Calculated properties

According to r2SCAN and r2SCAN+rVV10, Ba3Si2As4 in C2/c has a high-frequency dielectric constant ε∞ of 8.65, an ionic dielectric constant of 9.41, a real part of the refractive index of 2.94, a birefringence of 0.149, a sub-bandgap reflectance of 0.243 and an electronic part of the polarisability (αel) of 46.6 Å³ per formula unit.
According to DFT-r2SCAN, Na2S2O6 in P-31m has a S 3p orbital occupancy per atom of 1.7, a centre of gravity of the occupied S 3p states with respect to the top of the valence band of -6.47 eV, an O 2p orbital occupancy per atom of 4.9 and a centre of gravity of the occupied O 2p states with respect to the top of the valence band of -2.87 eV.
According to r2SCAN+rVV10, NaLiPb2Br6 in R3 has an energy above the convex hull of 31 meV/atom, an E_coh of 3.09 eV atom⁻¹, a theoretical density of 5.01 g/cm³ and a ΔEf with SOC of -1.251 eV atom⁻¹.
According to r2SCAN + SOC, rhombohedral Co9LaTa2 in R-3m, #166 has a m_orb(Ta) for M ∥ a of -0.012 μ_B.
According to DFT-r2SCAN, monoclinic S3V2 in P21/c, #14 has a stiffness coefficient c12 of 19.6 GPa, a stiffness coefficient c13 of 41.4 GPa, a stiffness coefficient c22 of 155 GPa, a stiffness coefficient c23 of 42.4 GPa and a stiffness coefficient c33 of 139 GPa.
According to DFT-r2SCAN, monoclinic Pd5Pt5Ti2 in C2/m, #12 has an electric field gradient Vzz at Ti of 1.38 ×10²¹ V/m², a Ti-site field-gradient asymmetry parameter of 0.13, a magnitude of CQ(Ti) of 8.22 MHz and a max. NQR freq. (Ti) of 1.76 MHz.
According to r2SCAN+rVV10, tetragonal AgCuGeHgSe4 in I-4, #82 has an Ag-site field-gradient asymmetry parameter of 0.00, an electric field gradient Vzz at Cu of -1.76 ×10²¹ V/m², a Cu-site field-gradient asymmetry parameter of 0.00, a magnitude of CQ(Cu) of 9.39 MHz and a max. NQR freq. (Cu) of 4.69 MHz.
According to mBEEF, orthorhombic Ba2O5Ti2 in Pmmm, #47 (remark: doubtful) has a near-EF spin polarization of 65.32 %.
According to DFT-r2SCAN, monoclinic Ba6OSi2 in P21/c, #14 has a ratio of bulk modulus to shear modulus of 1.87, a longitudinal acoustic velocity of 2.97 km/s, a shear-wave speed cs of 1.66 km/s, a Debye velocity of 1.84 km/s, a Debye temperature TD of 164 K and a κL,min of 0.31 W m-1 K-1.
According to r2SCAN+rVV10, cubic Ba2Br3Cl in Pn-3m, #224 has an atomic volume of 36.3 Å³/atom.
At the DFT-r2SCAN level, triclinic K2CdCr2O8·2H2O in P-1, #2 shows a stiffness coefficient c45 of 2.0 GPa, a stiffness coefficient c46 of 0.9 GPa and a stiffness coefficient c56 of 3.3 GPa.
At the r2SCAN+rVV10 shifted to the HSE06 gap level, K2SeBr2Cl4 in I4/mmm shows a calculated energy difference ΔE (absorption onset minus band gap) of 0.49 eV, a lowest photon energy with direct absorption coefficient α_dir ≥ 10 μm⁻¹ of 3.11 eV, a 589 nm absorption coefficient due to k-conserving transitions of 0.00 per μm and a photovoltaic efficiency limit of a 0.5 μm film from direct optical transitions of 3.4 %.